* Hf3Rh4Pt (P4/mmm): MACE-MPA-0 (machine-learned potential) cell volume V 132.1 Å³, number of formula units Z 1
* Ni8AuPdV2 (P-4m2): PBEsol cell volume V (Z = 1) 139.5 Å³
* Mn (manganese) (Fm-3m): PBEsol unit cell volume (4 atoms) 41.42 Å³
* Fe3Si (triiron silicide) (Pm-3m): PBEsol unit cell volume 43.78 Å³, number of atoms in the cell 4